Task: estimate the LDA result for Ge2La in No. 191.
Answer: unit-cell volume (3 atoms) 68.57 Å³ and volume per atom 22.86 Å³